## orthorhombic BaRhSn (Pnma, No. 62)
r2SCAN results
formation energy: -0.57 eV atom⁻¹

## tetragonal Cu<sub>2</sub>As (P4/nmm, No. 129)
HSE06 results
formation energy: -0.03 eV atom⁻¹

## tetragonal Li<sub>5</sub>Ba<sub>4</sub>B<sub>30</sub> (P4/m, No. 83)
PBEsol results
formation energy: -0.35 eV atom⁻¹

## rutile SnO2 (P42/mnm)
RPA@r2SCAN results
formation energy: -1.93 eV atom⁻¹
experiment: formation enthalpy = -581 kJ/mol (tetragonal, 293 K)

## rhombohedral Sc<sub>3</sub>GaO<sub>6</sub> (R-3, No. 148)
r2SCAN results
formation energy: -3.40 eV atom⁻¹

## rhombohedral RbCeS<sub>2</sub> (R-3m, No. 166)
r2SCAN+rVV10 results
formation energy: -2.13 eV atom⁻¹

## rhombohedral NaLi<sub>6</sub>BiO<sub>6</sub> (R-3m, No. 166)
r2SCAN results
formation energy: -1.80 eV atom⁻¹

## MoCo3Al2 (P4/mmm)
r2SCAN results
formation energy: -0.32 eV atom⁻¹